Computed values

crystal; space group; case; functional; surface energy [J/m²]
HgSc₃N; Pm-3m, no. 221; (210) surface; DFT-r2SCAN; 1.93
Sr3Ir2O7; P2/c; (100) surface; r2SCAN+rVV10; 0.80
indium orthotantalate; C2/m, no. 12; (001) surface, film thickness 6.6 Å; SevenNet-l3i5 (machine-learned potential); 1.02
C49 hafnium digermanide; -; (010) surface, Ge termination above Hf; DFT-r2SCAN; 1.30